Calculated properties

rutile GeO2 in P42/mnm | PBE+D3 | unit cell volume 57.96 Å³ | number of atoms in the cell 6 | volume per atom 9.660 Å³